crystal & symmetry & functional & remark & result \\
\hline
CdZn6O7 & Imm2 & PBE & - & volume of the unit cell 363.0 Å³; number of formula units Z 2 \\
zinc germanium nitride & P3m1 & LDA & - & volume of the unit cell 44.86 Å³; number of atoms in the cell 4; volume per atom 11.22 Å³ \\
magnesium indium selenide & P-42m & LDA & - & unit cell volume (7 atoms) 186.2 Å³; volume per atom 26.60 Å³ \\
BaMnAs & P4/nmm & HSE06 & doubtful: it relaxed to a cell whose proportions differ from the given one's by over 8% & unit cell volume 185.9 Å³; number of formula units Z 2 \\